First-principles data

compound  symmetry  theory  result
TaNbAg  P4/nmm  DFT (PBEsol)  volume of the conventional unit cell (6 atoms) 103.6 Å³
SrLaZnRuO₆  No. 7  hybrid DFT (HSE06)  volume of the conventional unit cell (Z = 2) 246.8 Å³